Ge₃Sn₂Se₂Te₃ [C2/m, #12] | DFT-PBEsol | unit cell volume: 520.9 Å³ | number of formula units Z: 2
HgZn₇S₆Se₂ [P3m1, #156] | Stillinger-Weber (force field) | unit cell volume (16 atoms): 339.9 Å³
Sr₄Co₃ReO₁₂ [P4/mmm, #123] | PBE+U | unit cell volume (Z = 1): 245.8 Å³
Sc2SiO5 [C2/c] | DFT-r2SCAN | unit cell volume (Z = 12): 1158 Å³
SnGeSiS₆ [P1, #1] | r2SCAN+rVV10 | unit cell volume (Z = 3): 625.3 Å³
Ba3In3Ge20 [P42/mmc] | DFT-r2SCAN | unit cell volume: 1349 Å³ | number of atoms in the cell: 52
Y₃MgZn₈ [R3m, #160] | DFT-r2SCAN | unit cell volume (hexagonal axes, 36 atoms): 657.4 Å³
AuCuIn₂Pb₄ [P3m1, #156] | PET-MAD-S 1.6 (machine-learned potential) | unit cell volume: 214.8 Å³ | number of atoms in the cell: 8
Au2PdAg [F-43m] | DFT-PBEsol | unit cell volume (16 atoms): 261.1 Å³ | volume per atom: 16.32 Å³
PdAg3Au2Sn2 [Pm] | DFT-PBE | unit cell volume: 150.8 Å³ | number of formula units Z: 1
Ge₂As₂S₅ [P3̄m1, #164] | rVV10 | unit cell volume (9 atoms): 189.5 Å³
TiCr₃Fe₄S₈ [P3̄m1, #164] | DFT-PBE (remark: not the ground state; doubtful) | unit cell volume (Z = 1): 234.8 Å³